{"formula": "perovskite InCrO3", "xc": "PBEsol+SOC", "remark": "not the ground state", "total spin moment [μB per formula unit]": 3.00}